Within r²SCAN, CeNbO4I (C2/m) is found to have a nearest-neighbour Nb–O distance of 1.83 Å, a nearest-neighbour Ce–O distance of 2.20 Å and a nearest-neighbour spacing d(I–I) of 3.31 Å.
tetragonal WFeIr6 intermetallic (P4/mmm) was studied in r²SCAN, where its nearest-neighbour spacing d(Ir–Ir) equals 2.71 Å, its nearest-neighbour W–Ir distance equals 2.71 Å and its nearest-neighbour Fe–Ir distance equals 2.72 Å.